DFT results

BiFeO₃ in R3̄ by r2SCAN+U -> Curie Weiss temperature -37 K
V₃OF₁₁ in P1 by r2SCAN+U+rVV10 -> Curie Weiss temperature -14 K, magnon bandwidth 15 meV
FrCo₃O₆ in C2/m by r2SCAN+U -> Curie Weiss temperature -91 K
CaTiIrO₆ in P3̄1c by r2SCAN -> Curie Weiss temperature -218 K